Simulation summary

* monoclinic Ge5Si3 (Cm, #8): Tersoff (force field) volume of the unit cell 345.6 Å³, number of atoms in the cell 16, volume per atom 21.60 Å³